First-principles data

formula, space group, functional, result
RhAuIn2, P4/mmm, r2SCAN, colour CIELAB (L*) 81; colour CIELAB (a*) -3; colour CIELAB (b*) 7; colour CIELAB (C*) 8
Cu2TiN2, No. 164, RPA@r²SCAN, formation energy -0.37 eV/atom